Calculated properties

Ag₄Cu (space group Cmcm), (100)-oriented surface, 7.9 Å thick film | HSE | calculated band gap 0.00 eV